YCuSnS3 [Ama2] | DFT-PBEsol | volume: 20.7 Å³ per atom
Ge2 I6 Sr1 [C2/m], (001) plane strained biaxially by +2%, remaining dimensions unchanged | DFT-r2SCAN | electron effective mass: 0.53 electron masses
intermetallic AgAuBi8 [C222] | DFT (LDA) (remark: doubtful) | density of states within about 0.2 eV of the Fermi level: 0.390 states/eV per atom
BeSiP2 [I-42d] | r2SCAN shifted to the HSE06 gap | refractive index at long wavelengths: 2.91 | electronic permittivity: 8.45 | refractive index at 589 nm: 3.11 | birefringence at long wavelengths: 0.004 | birefringence at 589 nm: 0.009 | onset of direct absorption at 1 per μm: 3.16 eV